First-principles data

MoTeS on WSi2N4; HSE06 with r2SCAN's spin-orbit shift; computed lower sheet's gap 2.73 eV; computed upper sheet's gap 1.49 eV
PtTe$_{2}$/Mo$_{0.25}$W$_{0.75}$Te$_{2}$ heterobilayer; HSE06 with r2SCAN's spin-orbit shift; computed lower sheet's gap 1.223 eV; computed upper sheet's gap 0.646 eV
MgAl2Se4 on MoTe2; HSE06 with r2SCAN's spin-orbit shift; computed lower sheet's gap 1.367 eV; computed upper sheet's gap 2.101 eV
HfSSe/MoSe$_{2}$ heterobilayer; HSE06 with r2SCAN's spin-orbit shift; computed lower sheet's gap 1.79 eV; computed upper sheet's gap 1.41 eV